First-principles data

| Compound | Symmetry | Functional | Result |
|---|---|---|---|
| MnNiO6Y2 | P21/c, #14 | DFT (PBE) | unit cell volume (Z = 2) 219.8 Å³ |
| PTe2Ti2 | R-3m, #166 | optB86b-vdW | unit cell volume (hexagonal axes) 325.2 Å³; number of formula units Z 3 |